K2Sr2Ir2O9 (P321) was studied in r2SCAN, where its volume of the conventional unit cell (15 atoms) equals 214.2 Å³. Within r2SCAN, ZrGeTe4 (No. 36) is found to have a volume of the unit cell (Z = 4) of 754.8 Å³. Ca6Si2NF (Fm-3m) was studied in r²SCAN+SOC, where its unit cell volume equals 863.7 Å³ and its number of atoms in the cell equals 40. TlAlSe2 (No. 15) was studied in r²SCAN+rVV10, where its unit-cell volume equals 1773 Å³ and its number of formula units Z equals 16. ScNiZnSn (No. 216) was studied in PBEsol, where its unit cell volume (Z = 4) equals 255.7 Å³. SbIn3S6 (No. 11) was studied in PBEsol, where its cell volume (20 atoms) equals 455.2 Å³. Within PBE, Ta5WC3 (No. 157) is found to have a cell volume V of 123.4 Å³ and a number of formula units Z of 1. Within LDA, TaRuRhCo (No. 47) is found to have a volume of the conventional unit cell (4 atoms) of 52.74 Å³ and a volume per atom of 13.19 Å³. Within r2SCAN, cubic CsPbBr3 (No. 221) is found to have a unit-cell volume of 210.1 Å³ and a number of formula units Z of 1. Within LDA, Co4HfZrGe4 (No. 65) is found to have a unit-cell volume of 277.2 Å³ and a number of atoms in the cell of 20. Within r²SCAN+rVV10, BeGe2P2 (No. 16) is found to have a unit cell volume of 1470 Å³, a number of formula units Z of 16 and a volume per atom of 18.37 Å³. Within AM05, CaI2 (No. 189) is found to have a cell volume (9 atoms) of 305.6 Å³. BiTeH (P-1) was studied in r²SCAN+rVV10, where its volume of the conventional unit cell equals 175.8 Å³, its number of atoms in the cell equals 6 and its volume per atom equals 29.29 Å³. Within r²SCAN+rVV10, Cs2ZnH4 (No. 62) is found to have a conventional cell volume of 575.4 Å³ and a number of atoms in the cell of 28. Within PBEsol, Ce2NOCl (No. 10) is found to have a cell volume (10 atoms) of 186.2 Å³ and a volume per atom of 18.62 Å³. Within PBE+D3(BJ), ZnSnN2 (No. 187) is found to have a unit cell volume of 59.51 Å³ and a number of formula units Z of 1. RhGa2Al6 (No. 189) was studied in HSE06, where its unit cell volume equals 147.3 Å³ and its number of atoms in the cell equals 9. Co2N (No. 58) was studied in r2SCAN, where its unit cell volume (Z = 2) equals 54.96 Å³. Within r2SCAN, TaV3Ga2 (No. 12) is found to have a volume of the unit cell of 349.4 Å³ and a number of atoms in the cell of 24. W8Pt (No. 139) was studied in HSE06, where its volume of the unit cell (Z = 2) equals 284.9 Å³. CsKGe2F6 (No. 6) was studied in r²SCAN+D3(BJ)-ATM+SOC, where its cell volume V equals 198.4 Å³ and its number of formula units Z equals 1. TiNiCuAl (No. 44) was studied in HSE06, where its unit cell volume equals 103.6 Å³, its number of formula units Z equals 2 and its volume per atom equals 12.95 Å³. Within r2SCAN, ZnMnFe4O8 (No. 216) is found to have a volume of the conventional unit cell of 602.6 Å³ and a number of formula units Z of 4. Within r2SCAN, Zr4SiTe2 (Pnma) is found to have a volume of the conventional unit cell of 619.1 Å³, a number of atoms in the cell of 28 and a volume per atom of 22.11 Å³.